DFT results

| Compound | Symmetry | Theory | Remark | Total magnetic moment [μB per formula unit] |
|---|---|---|---|---|
| Fe10Ga5Sn | Immm | r2SCAN | another spin order may be lower | 25.20 |
| RhNiKCl$_6$ | P$\bar{3}$1m | vdW-DF-cx | another spin order may be lower | 2.00 |
| K2Pt4B | I4/mmm | r2SCAN | - | 0.00 |
| CuYO$_2$ | P4/mmm | r2SCAN | - | 0.00 |
| V$_2$Cu$_3$Rb$_2$CsO$_8$ | R$\bar{3}$m | r2SCAN | - | 0.00 |
| RuGaO$_3$ | P$\bar{3}$m1 | r2SCAN | - | 0.00 |
| NiCo | P4/mmm | LDA | - | 2.17 |
| ScYTe$_3$ | C2/c | r²SCAN+rVV10 | - | 0.00 |
| OsHf$_2$Si$_2$ | P4/mbm | r2SCAN | - | 0.00 |
| FeMn$_2$O$_6$ | P1 | r²SCAN+U | the magnetic order is undecided | 4.00 |
| Cu$_8$Ag$_4$RhNiCo$_2$ | P4mm | r2SCAN | another spin order may be lower | 3.62 |
| TiAlI6 | R3 | LAK | another spin order may be lower | 1.00 |
| TaBa$_2$TlO$_6$ | Fm$\bar{3}$m | r2SCAN | - | 0.00 |
| GaSc$_3$N | Cmcm | r2SCAN | - | 0.00 |
| BiLa$_6$Se$_7$ | R3 | r2SCAN | - | 0.00 |
| Gd2S3-type Sc$_2$O$_3$ | - | r2SCAN | - | 0.00 |
| HfFe$_2$BaO$_6$ | R32 | r2SCAN | not the ground state | 10.01 |
| AlMg$_2$Sc$_3$B$_{12}$ | P6/mmm | r2SCAN | - | 0.00 |
| Ta$_2$ScC$_3$ | Immm | r2SCAN | - | 0.00 |
| MoLi$_2$O$_3$ | C2/m | r²SCAN+U | - | 0.00 |
| V$_2$MnBaK$_2$O$_8$ | P$\bar{3}$m1 | r²SCAN+U | the magnetic order is undecided | 5.00 |
| AlNi$_2$AgO$_4$ | I$\bar{4}$2m | BEEF-vdW | another spin order may be lower | 4.0 |
| AlIn$_2$Li$_3$Te$_6$ | I$\bar{4}$2d | r2SCAN | - | 0.00 |
| Mn2FeCoAl8 | I4/mmm | PBEsol+SOC | another spin order may be lower | 2.52 |
| IrRh$_2$H | P$\bar{3}$m1 | r2SCAN | - | 0.00 |
| colquiriite-type FeCaLiF$_6$ | - | r2SCAN | the magnetic order is undecided | 0.00 |
| Pt2CoNiGa2 | P-1 | HSE06 | another spin order may be lower | 2.16 |
| PtFeP | P$\bar{6}$2m | AM05 | another spin order may be lower | 2.36 |
| FeSrNaF$_6$ | P2$_1$2$_1$2$_1$ | PBEsol | the magnetic order is undecided | 2.50 |
| GdGe39AsTe7Se32 | #1 | r2SCAN | the magnetic order is undecided | 7.00 |
| NiAsO$_3$ | P1 | r²SCAN+U | - | 0.00 |
| PdFe2 | P-3m1 | r2SCAN | another spin order may be lower | 6.32 |